GGA-PBEsol run on Pt7Ni2 (P-31m), at a pressure of 7.5 GPa finished: net spin moment = 0.34 μ_B/atom
r²SCAN+rVV10 run on CrSeS (P-3m1) finished: net spin moment = 0.00 μ_B/atom
r²SCAN run on ZrTiCoSi2 (I-4m2) finished: net spin moment = 0.33 μ_B/atom
r²SCAN+D4 run on tetragonal KO2 finished: net spin moment = 0.33 μ_B/atom
r²SCAN run on Gd3BiO7 (P-1) finished: net spin moment = 0.00 μ_B/atom
r²SCAN run on Fe6CoSi (R-3m) finished: net spin moment = 2.12 μ_B/atom
r²SCAN+rVV10 run on SrGa2Br6 (R3) finished: net spin moment = 0.00 μ_B/atom
r²SCAN+SOC run on MnB4 (Immm), shear strain of +4.5% between the [001] and [100] directions finished: net spin moment = 0.13 μ_B/atom
GGA-PBEsol run on Mn6GaGe (P4/mmm), (100) biaxial strain, ε = +1% finished: net spin moment = 0.27 μ_B/atom
HSE run on Mo3InO9 (P6mm) finished: net spin moment = 0.08 μ_B/atom
r²SCAN+U run on CuPtF6 (P-1) (remark: the magnetic order is undecided) finished: net spin moment = 0.12 μ_B/atom
GGA-PBEsol run on Cr2Se3 (P-31c) finished: net spin moment = 1.20 μ_B/atom